First-principles data

HfTa3Co2 [Fmm2]; r2SCAN; DFT-r2SCAN H$_2$O adsorption energy -1.15 eV; DFT-r2SCAN NH$_3$ adsorption energy -1.46 eV; r2SCAN adsorption energy difference (H$_2$O minus NH$_3$) 0.308 eV